DFT results

C8H6BrN3S [No. 14] by r2SCAN+rVV10 → mean Bader charge (C) 0.19 e, mean Bader charge (H) 0.21 e, mean Bader charge (N) -0.97 e, mean Bader charge (S) 0.24 e, mean Bader charge (Br) -0.10 e
Fe3Ge [Pm-3n] by PBEsol → calculated band gap 0.0 eV
ordered Ag3Ga0.5Al0.5 [No. 148] by r2SCAN → mean interband ε2 from 800 to 2500 nm 55
NiCu3 [Pm-3m], neutral Ni vacancy, Ni-rich by r2SCAN → defect formation energy 1.0 eV
Ti0.6Zr0.4O2/4H-SiC insulator-semiconductor interface by r2SCAN with hybrid band edges (remark: a learned potential made the glass) → hole barrier 2.144 eV
CeTeF [No. 129] by PBEsol → lattice constant a 4.148 Å, lattice constant c 7.575 Å, density 7.304 g/cm³, mean distance to the nearest neighbour 2.768 Å, mean distance from Te to its 13 nearest neighbours 3.403 Å
MnScInTe3 [No. 63] by r2SCAN + spin-orbit coupling → magnetic anisotropy constant 0.070 MJ/m³, magnetic anisotropy energy 0.076 meV per magnetic atom
RhCuAgZn [No. 216] by r2SCAN → nearest neighbours (Cu–Ag) 2.61 Å, nearest neighbours (Rh–Zn) 2.61 Å
strontium pyrotantalate (Sr2Ta2O7) [No. 227] by r2SCAN → elastic constant (C11) 281 GPa, elastic constant (C12) 111 GPa, elastic constant (C44) 120 GPa
SnCd4Se5 [No. 82], under biaxial strain of +3% in the (001) plane by SG4 → volume 30 Å³ per atom
CsPtH2F8 [No. 2] by r2SCAN → distance to the next valence band of its spin 0.10 eV
ScTiRuIr [No. 216] by r2SCAN → electrons per atom (filled shells, Sc 3d) 1.9, band centre from the Fermi level (filled shells, Sc 3d) -3.12 eV, electrons per atom (filled shells, Ti 3d) 2.7, band centre from the Fermi level (filled shells, Ti 3d) -2.88 eV, electrons per atom (filled shells, Ru 4d) 7.5, band centre from the Fermi level (filled shells, Ru 4d) -2.80 eV
CdInSbS(11-20) surface [No. 160], 11.0 Å thick by HSEsol (remark: doubtful: it includes the strain energy of another functional's geometry) → surface energy 0.3 J/m²
Zr2Al [No. 140], +4.5% [100] uniaxial strain by MACE-MPA-0 (machine-learned potential) → lowest optical phonon at the zone centre (negative if imaginary) 43.05 cm⁻¹
Pb6O(BO3)3F [No. 57] by r2SCAN → mean electron mass 0.62 electron masses
Co2Pd2Ni(110) surface [No. 107], 7.4 Å thick by HSE06 → work function 4.5 eV